When HfAl2PbSe6 in R-3, #148 is calculated with PBEsol, the unit cell volume (hexagonal axes, 30 atoms) is 782.1 Å³.